Computed values

Compound	Symmetry	Method	Crystal density [g/cm³]	ΔE vs. competing phases [meV/atom]	Density of states at the Fermi level [per eV per atom]
PbCrO₃	No. 62	r²SCAN+U	8.86	111	0.19